Computed values

ZnAg2Br4 (I-4) by DFT (LDA) → formation energy -0.7 eV per atom
Sc9HfZr2 (Immm) by DFT-PBEsol → formation energy 0.0 eV per atom
Sc3Ru2Ag (P4/mmm) by DFT-r2SCAN → formation energy -0.6 eV per atom
NaAsP2O8 (C2/m) by DFT-r2SCAN → formation energy -2.0 eV per atom
Zn3MoO5 (Pca21) by DFT-r2SCAN → formation energy -1.8 eV per atom
AuTa3C2 (P6_3/mmc) by DFT-r2SCAN → formation energy -0.5 eV per atom
BiUTe (P4/nmm) by DFT-r2SCAN (remark: doubtful: it includes the strain energy of another functional's geometry) → formation energy -0.8 eV per atom
Cd3HgSe4 (I-42m) by r²SCAN+rVV10 → formation energy -0.6 eV per atom